DFT results

* copper nickel iridium oxide Cu2NiIrO6 (P1): r2SCAN+U energy above the ground-state hull 104 meV atom⁻¹, crystallographic density D_x 7.70 g/cm³, ΔH_f (incl. SOC) -0.831 eV atom⁻¹